First-principles data

Calculations on BaSr3In (P21/c) with DFT (r2SCAN) yield an average Bader charge of Ba of 0.97 e, an average Bader charge of Sr of 0.58 e and an average Bader charge of In of -2.69 e.
Calculations on Ag2MgSnTe4 (I-4) with r²SCAN+rVV10 yield an average Bader charge of Ag of 0.15 e, an average Bader charge of Mg of 1.59 e, an average Bader charge of Sn of 0.83 e and an average Bader charge of Te of -0.68 e.
With DFT (r2SCAN), we obtain for Ta2VW (No. 225) an average Bader charge of Ta of 0.39 e, an average Bader charge of V of 0.55 e and an average Bader charge of W of -1.33 e.
Calculations on LaAu4Al8Si (No. 139) with DFT (r2SCAN) yield an average Bader charge of La of 1.52 e, an average Bader charge of Au of -3.51 e, an average Bader charge of Al of 1.81 e and an average Bader charge of Si of -1.95 e.
With DFT (r2SCAN), we obtain for Sr2RhF7 (P21/c) an average Bader charge of Sr of 1.74 e, an average Bader charge of Rh of 1.65 e and an average Bader charge of F of -0.73 e.